Simulation summary

At the optPBE-vdW level, Ga₂Al₃Se₈ [C2/m] shows a cell volume (Z = 2) of 595.6 Å³.
According to r2SCAN+rVV10, InSn₃Sb [C2/m] has a cell volume of 700.8 Å³ and a number of formula units Z of 4.